crystal & method & interfacial spacing d [angstrom] \\
\hline
Al3Sc(111) on HfC(110) (rock salt structure) & r²SCAN+rVV10 & 2.08 \\